Simulation summary

We ran r2SCAN+rVV10 with HSE06 band edges on ZnAl2O4(001) (spinel type) covered by Cd(0001) and found that its n-type SBH is 2.34 eV. When CuAuGa2S4 (space group I-4) is calculated with r2SCAN meta-GGA, the volume per atom is 19.8 A^3/atom. We ran r2SCAN meta-GGA on Ti5Ru (space group P6_3/mmc) and found that its avg. Bader charge (Ti) is 0.51 e and its avg. Bader charge (Ru) is -2.54 e. We ran r2SCAN+rVV10 on SrGe2P2 (space group R-3m) (at 600 K) and found that its third- to second-order force ratio F3/F2 in percent at classical thermal displacements is 28, its four-phonon percentage of the total scattering rate of heat-carrying phonons is 20 and its percent of lattice heat conduction due to interband phonon tunneling is 6. We ran DD-RSH-CAM with spin-orbit coupling on BaSrPH (space group P21/c) and found that its theoretical VBM–CBM gap is 2.30 eV. We ran r2SCAN meta-GGA on Na2LiAlF6 (space group P2_1/c) and found that its volumetric mass density is 3.11 g/cm^3, its formation energy with respect to competing phases is 0 meV per atom and its cohesive energy is 4.70 eV per atom. When Ga0.11Ge0.19Te0.58Se0.12 glass is calculated with r2SCAN with HSE06's shift (remark: a learned potential made the glass), the real part of the refractive index at 1550 nm is 3.995. We ran r2SCAN meta-GGA on Cd2Pt3O8 (space group R-3m) and found that its closest Pt–O contact distance is 2.02 angstrom and its closest Cd–O contact distance is 2.25 angstrom. When TaW2Mo (space group Pmmm) is calculated with r2SCAN meta-GGA, the interband contribution to ε2 at 0.5 eV is 36, the interband contribution to ε2 at 0.75 eV is 30, the interband contribution to ε2 at 1 eV is 31, the interband contribution to ε2 at 1.25 eV is 33, the interband contribution to ε2 at 1.5 eV is 32 and the interband contribution to ε2 at 2 eV is 22. We ran r2SCAN meta-GGA on Mg2PSe (space group R3m) and found that its mh (∥ ab) is 0.72 m_0. We ran r2SCAN meta-GGA on La3Pd2Zn2Si4 (space group Immm) and found that its absolute value of eQV_zz/h at the zinc nucleus is 9.65 MHz and its highest zero-field quadrupole resonance frequency of the Zn nuclei is 2.89 MHz. We ran r2SCAN+rVV10 on ThO2(111) (fluorite type) covered by Al3Sc(111) and found that its equilibrium interfacial distance d0 is 2.11 angstrom. When PdRh2Te6 (space group C2/m) is calculated with r2SCAN+rVV10, the interband contribution to ε2 at 3 eV is 15 and the interband contribution to ε2 at 5 eV is 6.1. We ran r2SCAN meta-GGA on Ca5Si2As6 (space group Pbam) and found that its CBM effective mass is 0.18 m_0. We ran r2SCAN+rVV10 on BaGeS2 (space group P21/c) (at 300 K) and found that its lattice thermal conductivity (κl) along [100] is 1.2 W/(m·K), its lattice thermal conductivity along the b axis is 0.58 W/(m·K) and its lattice thermal conductivity along the c axis is 1.1 W/(m·K). We ran r2SCAN meta-GGA on La3Ni2Si4 (space group C2/m) and found that its principal component of the electric field gradient at the nickel site is 1.97 ×10²¹ V/m², its electric field gradient asymmetry η at the nickel nucleus is 0.84, its absolute value of eQV_zz/h at the nickel nucleus is 7.73 MHz and its highest zero-field quadrupole resonance frequency of the Ni nuclei is 4.30 MHz. When a WN(10-10)/Sc2Te3(001) stack is calculated with r2SCAN+rVV10 (remark: this method failed a lab check: work of separation), the W_sep is 0.424 J/m^2. When Fr2In4O7 (space group P-31m) is calculated with r2SCAN meta-GGA, the mh (∥ ab) is 3.9 m_0 and the mh* (∥ c) is 0.76 m_0. We ran r2SCAN meta-GGA on Ca3Au2Al9 (space group Immm) and found that its unscreened Drude plasma energy is 4.32 eV, its smallest eigenvalue of the unscreened plasma frequency tensor is 3.56 eV, its position of the lowest plasmon resonance is 13.89 eV, its plasmonic quality factor −ε1/ε2 at 633 nm is 0.01, its opaque-surface solar absorptance α_sol is 38 % and its daylight transmission at 10 nm thickness is 17 %. We ran r2SCAN meta-GGA on BaMgO2 (space group R-3m) and found that its net magnetic moment μ is 0.00 μB per atom. We ran r2SCAN+rVV10 on Ge0.11As0.3Te0.59 glass (remark: a learned potential made the glass; this method failed its lab check; its conductivities tend to be low) and found that its Allen-Feldman thermal conductivity at room temperature is 0.123 W/(m·K) and its thermal diffusivity D at room temperature is 0.102 mm²/s. When Ca6IrZn (space group Amm2) is calculated with r2SCAN meta-GGA, the elastic stiffness constant C44 is 18.5 GPa, the elastic stiffness constant C55 is 12.5 GPa and the elastic stiffness constant C66 is 20.5 GPa. We ran r2SCAN meta-GGA on CaZrSe3 (space group Pnma) and found that its ΔEf is -1.80 eV per atom. When Na3LiNp3Se8 (space group R-3m) is calculated with r2SCAN+rVV10, the net magnetic moment μ is 0.00 μB per atom.